Computed values

Calculations on hole-type charge carriers in Cu₂NaNbS₄ (Ama2, #40) with HSE06 + SOC yield a (PF/τ)_max (300 K) of 18 ×10¹⁰ W/(m K² s), a (PF/τ)_max (600 K) of 32 ×10¹⁰ W/(m K² s) and a (PF/τ)_max (900 K) of 37 ×10¹⁰ W/(m K² s).
With HSE06 + SOC, we obtain for holes in TiSe3 (P21/m) a (PF/τ)_max (300 K) of 5.6 ×10¹⁰ W/(m K² s), a (PF/τ)_max (600 K) of 17 ×10¹⁰ W/(m K² s) and a (PF/τ)_max (900 K) of 31 ×10¹⁰ W/(m K² s).
Calculations on holes in Li2Ti6O13 (C2/m) with r²SCAN + SOC (remark: The holes are so heavy that they may hop rather than move in bands, which the calculation assumes) yield a (PF/τ)_max (300 K) of 8.5 ×10¹⁰ W/(m K² s) and a (PF/τ)_max (600 K) of 10 ×10¹⁰ W/(m K² s).
Calculations on electrons in CuAl(SO4)2 (C2/m) with HSE06 + SOC yield a (PF/τ)_max (300 K) of 3.2 ×10¹⁰ W/(m K² s), a (PF/τ)_max (600 K) of 8.9 ×10¹⁰ W/(m K² s) and a (PF/τ)_max (900 K) of 16 ×10¹⁰ W/(m K² s).
Calculations on hole-type charge carriers in CsF₅K₂Pd (P4/mbm, #127) with HSE06 + SOC (remark: The holes are so heavy that they may hop rather than move in bands, which the calculation assumes) yield a (PF/τ)_max (300 K) of 5.1 ×10¹⁰ W/(m K² s), a (PF/τ)_max (600 K) of 3.5 ×10¹⁰ W/(m K² s) and a (PF/τ)_max (900 K) of 2.8 ×10¹⁰ W/(m K² s).
With HSE06 + SOC, we obtain for hole-type charge carriers in Na₅NpO₆ (C2/m, #12) (remark: The holes are so heavy that they may hop rather than move in bands, which the calculation assumes) a (PF/τ)_max (300 K) of 8.0 ×10¹⁰ W/(m K² s), a (PF/τ)_max (600 K) of 6.8 ×10¹⁰ W/(m K² s) and a (PF/τ)_max (900 K) of 6.0 ×10¹⁰ W/(m K² s).
With r²SCAN + SOC, we obtain for holes in Y2ScN3 (P-3m1) (remark: The undoped crystal's own electrons and holes change the coefficient by 10 μV/K or more up to 10¹⁹ per cm³ at 600 K and up to 10¹⁹ at 900 K, and the second set's often at heavier doping and lower temperature too. Those values, of which some even have their sign reversed, hang on the gap, and on giving electrons and holes the same relaxation time. r2SCAN usually makes a gap too narrow. HSE06 gives these bands a gap of 0.98 eV) a (PF/τ)_max (300 K) of 10 ×10¹⁰ W/(m K² s), a (PF/τ)_max (600 K) of 32 ×10¹⁰ W/(m K² s) and a (PF/τ)_max (900 K) of 66 ×10¹⁰ W/(m K² s).
Calculations on holes in In3GaN4 (Cm) with HSE06 + SOC yield a (PF/τ)_max (300 K) of 12 ×10¹⁰ W/(m K² s), a (PF/τ)_max (600 K) of 36 ×10¹⁰ W/(m K² s) and a (PF/τ)_max (900 K) of 59 ×10¹⁰ W/(m K² s).
Calculations on holes in SrCaF4 (R-3m) with r²SCAN + SOC yield a (PF/τ)_max (300 K) of 23 ×10¹⁰ W/(m K² s), a (PF/τ)_max (600 K) of 25 ×10¹⁰ W/(m K² s) and a (PF/τ)_max (900 K) of 22 ×10¹⁰ W/(m K² s).
Calculations on holes in Zn2InSbO6 (R3) with HSE06 + SOC yield a (PF/τ)_max (300 K) of 28 ×10¹⁰ W/(m K² s), a (PF/τ)_max (600 K) of 37 ×10¹⁰ W/(m K² s) and a (PF/τ)_max (900 K) of 35 ×10¹⁰ W/(m K² s).
With r²SCAN + SOC, we obtain for hole-type charge carriers in post-aragonite CO₃Sr a (PF/τ)_max (300 K) of 12 ×10¹⁰ W/(m K² s), a (PF/τ)_max (600 K) of 32 ×10¹⁰ W/(m K² s) and a (PF/τ)_max (900 K) of 47 ×10¹⁰ W/(m K² s).
With HSE06 + SOC, we obtain for hole-type charge carriers in AgO₈RhS₂ (C2/m, #12) a (PF/τ)_max (300 K) of 14 ×10¹⁰ W/(m K² s), a (PF/τ)_max (600 K) of 23 ×10¹⁰ W/(m K² s) and a (PF/τ)_max (900 K) of 27 ×10¹⁰ W/(m K² s).